{"formula": "ZnAs2 (zinc diarsenide)", "sg": "Pna2_1", "xc": "DFT-r2SCAN", "unit-cell volume (12 atoms) [Å³]": 279.8}
{"formula": "Hf2NbMn3", "sg": "Amm2", "xc": "DFT-r2SCAN", "unit-cell volume (24 atoms) [Å³]": 404.9, "volume per atom [Å³]": 16.87}
{"formula": "HfWAg", "sg": "P4/nmm", "xc": "PET-OMAD-S (machine-learned potential)", "unit-cell volume [Å³]": 105.0, "number of formula units Z": 2}
{"formula": "Sc2HfIr3", "sg": "P4/mmm", "xc": "DFT-PBEsol", "unit-cell volume [Å³]": 99.34, "number of atoms in the cell": 6, "volume per atom [Å³]": 16.56}
{"formula": "LiCaHSiO4", "sg": "P2_1", "xc": "MACE-MPA-0+D3(BJ) (machine-learned potential)", "unit-cell volume (16 atoms) [Å³]": 173.0}
{"formula": "Tl2HfZrS4Cl2", "sg": "Pm", "xc": "DFT (LDA)", "unit-cell volume [Å³]": 240.6, "number of atoms in the cell": 10}
{"formula": "Pb3TiZr2O9", "sg": "Cmmm", "xc": "MACE-MPA-0 (machine-learned potential)", "unit-cell volume [Å³]": 427.4, "number of formula units Z": 2}
{"formula": "TiMoSe4", "sg": "P-6m2", "xc": "PBE+D3(BJ)", "unit-cell volume [Å³]": 121.7, "number of atoms in the cell": 6}
{"formula": "CsRbHg2Bi2", "sg": "P4mm", "xc": "DFT (LDA)", "unit-cell volume [Å³]": 200.9, "number of atoms in the cell": 6, "volume per atom [Å³]": 33.48}
{"formula": "Bi8S3", "sg": "R-3m", "xc": "r2SCAN+rVV10", "unit-cell volume (hexagonal axes, 33 atoms) [Å³]": 1016, "volume per atom [Å³]": 30.80}
{"formula": "LaIrGe2", "sg": "Cmcm", "xc": "DFT-r2SCAN", "unit-cell volume [Å³]": 334.1, "number of formula units Z": 4}
{"formula": "Gd2Ru3Ge5", "sg": "Ibam", "xc": "DFT-r2SCAN", "unit-cell volume [Å³]": 708.0, "number of formula units Z": 4}
{"formula": "YNi2B2C (yttrium nickel borocarbide)", "sg": "I4/mmm", "xc": "DFT-r2SCAN", "unit-cell volume [Å³]": 128.9, "number of formula units Z": 2, "volume per atom [Å³]": 10.74}
{"formula": "PbGeSnSSe2", "sg": "Amm2", "xc": "DFT-PBEsol", "unit-cell volume [Å³]": 593.5, "number of formula units Z": 4}
{"formula": "Ti3Nb2N5", "sg": "I4/mmm", "xc": "PET-OMAD-S (machine-learned potential)", "unit-cell volume [Å³]": 196.5, "number of atoms in the cell": 20, "volume per atom [Å³]": 9.824}
{"formula": "Na4B2O5", "sg": "Cmcm", "xc": "DFT-r2SCAN", "unit-cell volume (Z = 4) [Å³]": 532.0, "volume per atom [Å³]": 12.09}